Calculated properties

We ran r2SCAN+rVV10 on an Im-3m Li(111)/P-31c Ti₆O(0001) junction and found that its work per unit area to separate the interface into two free surfaces is 2.13 J/m2, its smallest cross-interface atomic separation is 1.92 Å and its Φ(Li) − Φ(Ti₆O) is -1.24 eV.
When Pb2 S3 Te1 Zn2 (space group Pm) is calculated with r2SCAN+rVV10, the calculated direct band gap is 2.092 eV.
We ran r²SCAN on barium orthotellurate (Ba₃TeO₆) (space group Fm-3m) and found that its number of 2p electrons per oxygen atom in filled states is 5.2 and its centre of gravity of the occupied O 2p states with respect to the top of the valence band is -1.66 eV.
When AgH₄C₂N₃S₂ (space group P2₁/c) is calculated with r2SCAN+D3(BJ), the hole conductivity effective mass (directional harmonic mean) is 1.290 m_e.
When C₆H₁₃Cl₂Fe₂NO₁₁ (space group Cc) is calculated with r2SCAN+U+rVV10, the net spin moment is 0.00 μB/atom.
We ran r²SCAN on C4 N1 Ti8 (space group R-3m) and found that its unscreened plasma frequency is 2.40 eV, its √⟨v_F²⟩ is 2.64 ×10⁵ m/s, its ρλ is 24.7 ×10⁻¹⁶ Ω m², its lowest free-carrier plasma energy is 1.83 eV, its ωp,max is 2.64 eV and its ρλ along the most favorable axis is 20.5 ×10⁻¹⁶ Ω m².
When Ga2 La5 Si1 (space group I4/mcm) is calculated with r²SCAN, the electric field gradient Vzz at Ga is 3.24 ×10²¹ V/m², the ηQ(Ga) is 0.93, the modulus of the gallium nuclear quadrupole coupling e²Qq/h is 13.4 MHz, the maximum gallium nuclear quadrupole resonance (NQR) frequency is 7.61 MHz, the electric field gradient Vzz at Si is -1.09 ×10²¹ V/m² and the ηQ(Si) is 0.00.
When Ba2 Mg1 Mo1 O6 (space group Fm-3m) is calculated with r2SCAN+U, the static relative permittivity is 22.9.